Calculated properties

## NaAgTa2O6 in No. 146
MACE-MPA-0 (machine-learned potential) results
cell volume V (hexagonal axes, Z = 3): 371.5 Å³
volume per atom: 12.38 Å³

## Sr2ScIrAsO3 in No. 129
r²SCAN results
conventional cell volume: 260.5 Å³
number of atoms in the cell: 16

## scandium (Sc) in No. 191
r²SCAN results
unit cell volume (3 atoms): 73.94 Å³

## Cu2MgHfO4 in P-3m1
PBEsol results
unit cell volume: 101.9 Å³
number of atoms in the cell: 8

## Ti2NbIn in No. 123
r²SCAN results
unit cell volume: 73.17 Å³
number of atoms in the cell: 4

## Rh3CoCu6Al2 in No. 8
HSE06 results
cell volume V: 306.7 Å³
number of formula units Z: 2
volume per atom: 12.78 Å³

## YAlN2 in No. 12
PET-OMAD-S (machine-learned potential) results
cell volume V (16 atoms): 220.0 Å³

## Be3N2 in P63/mmc
r2SCAN+D4 results
unit cell volume: 67.09 Å³
number of atoms in the cell: 10